compound & symmetry & theory & σ$_{abs}$/V for a small spherical nanoparticle in water at λ = 400–700 nm [μm²/μm³] & σ$_{abs}$/V for a small spherical nanoparticle in water at λ = 700–1350 nm [μm²/μm³] \\
\hline
ZrNi & Pnma & r2SCAN & 13 & 4.9 \\
monoclinic SrBiAuSe$_{3}$ & P2$_{1}$/m, no. 11 & r2SCAN+rVV10 & 5.3 & 2.6 \\
monoclinic La$_{6}$SbP$_{2}$Se$_{3}$ & C2/m, no. 12 & r2SCAN+rVV10 & 9.5 & 20 \\
V5CrRu2 & I4/mmm & r2SCAN & 7.5 & 3.2 \\
WRuB4 & P-6m2 & r2SCAN & 11 & 6.6 \\
Y2ScIn9 & P4/mmm & r2SCAN & 13 & 3.5 \\
Mg3Rh2IrSn3 & P-62m & r2SCAN & 16 & 6.2 \\
trigonal Sr$_{3}$Au$_{4}$Zn$_{2}$In$_{2}$ & P-3m1, no. 164 & r2SCAN & 22 & 7.2 \\
orthorhombic Sr$_{2}$P$_{3}$ & Pnna, no. 52 & r2SCAN & 11 & 12 \\
tetragonal UIr$_{2}$Si$_{2}$ & I4/mmm, no. 139 & r2SCAN & 13 & 4.0 \\
orthorhombic ZrNiRhAu & Pmmm, no. 47 & r2SCAN & 7.1 & 1.7 \\
monoclinic NbW$_{4}$ & C2/m, no. 12 & r2SCAN & 11 & 4.2 \\